Formula	Space group	Case	Theory	Remark	Heat of solution at saturation [eV]	Change of volume [Å³ per solute atom]
FeIr₃	Pm3̄m	dilute Sn solute	r²SCAN	it replaces Ir	0.79	5.8
L21 Co₂FeGe	-	dilute Ag solute	r²SCAN	it replaces Fe	1.33	2.3
Sc₃S₄	C2/m	dilute Cu solute	r²SCAN	it replaces Sc	1.00	3.5
zeta-Fe2N-type W₂C	-	dilute scandium on the tungsten site	r²SCAN	-	-0.30	2.9
L12 ScAl3	Pm-3m	dilute As solute	r²SCAN	it replaces Al	1.64	0.8
CrB-type MnB	-	dilute Cu solute	r²SCAN	it replaces Mn	1.01	0.6
ZrPtGe	Pnma	dilute P solute	r²SCAN	it replaces Ge	0.29	-3.6
Bi2Ir2O7	Fd-3m	dilute Al solute	r²SCAN	it replaces Bi	0.32	-6.4